Simulation summary

We ran r2SCAN+rVV10 on amorphous Si32.4Ca5.3O46.7N15.6 (remark: a learned potential made the glass) and found that its specific heat capacity in the harmonic approximation at 100 K is 0.244 kJ/(kg K), its specific heat capacity in the harmonic approximation at 150 K is 0.394 kJ/(kg K), its specific heat capacity in the harmonic approximation at 200 K is 0.521 kJ/(kg K), its specific heat capacity in the harmonic approximation at 250 K is 0.628 kJ/(kg K), its specific heat capacity in the harmonic approximation at 300 K is 0.718 kJ/(kg K) and its specific heat capacity in the harmonic approximation at 400 K is 0.854 kJ/(kg K).
When Zr3TaSi2 (Fmm2) is calculated with r²SCAN, the V/N is 18.4 Å^3/atom.
We ran r²SCAN on potassium lithium rhodium fluoride (KLi2RhF6) (C2/c, no. 15) and found that its convex hull distance ΔE_hull is 60 meV per atom, its atomization energy per atom is 4.08 eV/atom and its mass density is 3.49 g/cc.
When free holes in Zr2O(AsO4)2 (C2/m, no. 12) is calculated with HSE06 + SOC, the thermopower at 600 K for a doping level of 1e+18 cm⁻³ is 775 μV K⁻¹, the thermopower at 600 K for a doping level of 1e+19 cm⁻³ is 576 μV K⁻¹, the thermopower at 600 K for a doping level of 1e+20 cm⁻³ is 378 μV K⁻¹ and the thermopower at 600 K for a doping level of 1e+21 cm⁻³ is 186 μV K⁻¹.